| crystal | space group | case | method | remark | result |
|---|---|---|---|---|---|
| InZr3N2 | P63/mmc | gap: HSE06, wavelength: 193, period: 100, width: 30, height: 150 | an index that was given by hand | with an index that was given by hand | extinction ratio of the wire grid at 193 nm 15.8 dB; TM transmittance of the wire-grid polarizer at 193 nm 26 %; refractive index n of the film at 193 nm 1.42; film k at 193 nm 1.52 |
| Mg3Sc6O | R-3m, No. 166 | - | Meep, on r2SCAN | - | extinction ratio of the wire grid at 193 nm 10.0 dB; TM transmittance of the wire-grid polarizer at 193 nm 25 % |
| Ba5Sb3O | I4/mcm, No. 140 | - | Meep, on r2SCAN+rVV10 with the gap of HSE06 | - | extinction ratio of the wire grid at 193 nm 12.9 dB; TM transmittance of the wire-grid polarizer at 193 nm 25 % |
| V2Ti2CrO8 | P1, No. 1 | gap: own, wavelength: 193, period: 100, width: 30, height: 150 | Meep, on r2SCAN+U | - | extinction ratio of the wire grid at 193 nm 41.7 dB; TM transmittance of the wire-grid polarizer at 193 nm 28 % |
| SnGaSb | I4mm, No. 107 | gap: HSE06, wavelength: 193, period: 100, width: 30, height: 150 | Meep, on r2SCAN+rVV10 | - | extinction ratio of the wire grid at 193 nm 5.9 dB; TM transmittance of the wire-grid polarizer at 193 nm 27 % |